Simulation summary

Cl6 Cs1 Li1 Np1 [P-31c, no. 163] by HSE06 => theoretical least direct gap 3.75 eV
Hf1 K2 O4 Zn1 [I-4, no. 82] by HSE06 => theoretical least direct gap 5.14 eV, theoretical band gap with spin-orbit coupling 4.64 eV, theoretical least direct gap with spin-orbit coupling 5.13 eV
MgZnPbAs2 [P3m1] by r²SCAN => theoretical least direct gap 0.35 eV, theoretical band gap with spin-orbit coupling 0.00 eV
Ca1 O7 P2 V1 [P2_1/c, no. 14] by r²SCAN+U => theoretical least direct gap 3.16 eV
zinc polonide (ZnPo) [F-43m, no. 216] by HSE06+D3 => theoretical least direct gap 0.62 eV, theoretical band gap with spin-orbit coupling 0.00 eV, density 7.50 g/cm³, energy above competing phases -255 meV/atom; vs expt.: density 7.2 g/cm³ (sphalerite)
Ce3 Np1 S8 Tl3 [R-3m, no. 166] by HSE06 => theoretical least direct gap 2.24 eV
tetragonal bismuth(III) oxychloride [P4/nmm, no. 129] by r²SCAN+rVV10 => theoretical least direct gap 3.42 eV, theoretical band gap with spin-orbit coupling 2.65 eV; vs expt.: smallest direct gap 3.5 eV (298 K, optical absorption), band gap 3.2 eV (indirect)
Ge6 N11 Y3 [P4bm, no. 100] by HSE06 => theoretical least direct gap 4.17 eV, theoretical band gap with spin-orbit coupling 4.04 eV